When L12 Ag<sub>3</sub>In is calculated with PET-OMAD-S (machine-learned potential), the longitudinal acoustic velocity (polycrystalline average) is 3.448 km s⁻¹, the speed of sound (shear waves, polycrystal) is 1.431 km s⁻¹ and the elastic-constant Debye temperature T<sub>D</sub> is 184.8 K.
We ran r2SCAN+U on V<sub>2</sub>MoO<sub>6</sub> (No. 136) and found that its volume is 10.4 Å3/atom.
We ran r²SCAN on pyrochlore Lu<sub>2</sub>V<sub>2</sub>O<sub>7</sub> and found that its density is 7.72 g/cc, its formation energy with respect to competing phases is 45 meV per atom, its cohesive energy (E<sub>coh</sub>) is 6.66 eV per atom and its DOS at E<sub>F</sub> is 0.05 per eV per atom.
We ran r2SCAN+rVV10 on PbHf2N3 (P-3m1) and found that its net magnetic moment μ is 0.00 μB/atom.
When Cu<sub>3</sub>Se<sub>2</sub> (No. 113) is calculated with GGA-PBE, the net magnetic moment μ is 0.00 μB/atom.
When ScPd3Au (Cmmm) is calculated with r²SCAN, the electron-phonon resistivity at 300 K is 8.9 μΩ·cm.
When KBa2FeSe4 (I-42m) is calculated with r²SCAN, the density is 4.71 g/cc, the formation energy with respect to competing phases is 139 meV per atom and the cohesive energy (E<sub>coh</sub>) is 3.98 eV per atom.
When cesium heptafluorotungstate(VI) (No. 160) is calculated with PBE0, the calculated E<sub>g</sub>^dir is 7.31 eV, the density is 4.33 g/cc and the formation energy with respect to competing phases is -84 meV per atom.